* V2AlC in R-3m: PBEsol (remark: doubtful) ħω_p,c 3.821 eV